We ran a learned potential, on slabs that it relaxed and DFT didn't on tetragonal K3BeF5 in I4/mcm and found that its area-weighted surface energy of the Wulff shape (MLIP-relaxed slabs, no DFT relaxation) is 0.43 J m⁻², its fractional contribution of the dominant facet family to the Wulff surface area, using MLFF-relaxed rather than DFT-relaxed slabs is 46 %, its flatness of the equilibrium crystal shape from slabs relaxed with a machine-learning potential rather than DFT is 1, its elongation of the equilibrium crystal shape from slabs relaxed with a machine-learned potential rather than DFT is 1.17 and its ECS sphericity from MLFF-relaxed slabs without DFT relaxation is 0.93.